Simulation summary

Crystal & Space group & Functional & Result \\
\hline
GaInTe$_{5}$ & #82 & r2SCAN+rVV10 & unit cell volume 461.4 Å³; number of formula units Z 2 \\
IrCo$_{2}$PdGe$_{2}$ & #187 & PET-OMat-S (machine-learned potential) & cell volume 81.51 Å³; number of formula units Z 1 \\
Au$_{3}$PdSr$_{4}$ & #25 & r²SCAN & volume of the unit cell (8 atoms) 232.2 Å³ \\
IrLi$_{2}$Br$_{6}$ & #148 & r2SCAN+D3(BJ) & unit cell volume (hexagonal axes, 27 atoms) 649.4 Å³ \\
NbAsP & C2/m & PET-OMAD-S (machine-learned potential) & conventional cell volume 199.4 Å³; number of atoms in the cell 12 \\
Ti$_{6}$Ge$_{2}$Pt & #189 & HISS+SOC & cell volume (9 atoms) 144.4 Å³; volume per atom 16.05 Å³ \\
cubic Laves phase Pt$_{2}$Pu & - & GGA-PBEsol & unit cell volume (24 atoms) 439.1 Å³; volume per atom 18.29 Å³ \\
Re$_{2}$TaB & #63 & r²SCAN & unit cell volume (Z = 4) 209.0 Å³ \\
luzonite-type Ga$_{3}$InP$_{4}$ & #215 & GFN1-xTB (tight binding) & conventional cell volume 185.0 Å³; number of formula units Z 1 \\
GaIn$_{5}$As$_{6}$ & #156 & r²SCAN & unit-cell volume 330.8 Å³; number of atoms in the cell 12 \\
NiAs-type cobalt(II) sulfide & - & GGA-PBEsol & volume of the conventional unit cell (4 atoms) 47.56 Å³ \\
ordered Zr$_{0.5}$Ti$_{0.5}$O$_{2}$ & #13 & GGA-PBE & conventional cell volume (12 atoms) 158.1 Å³ \\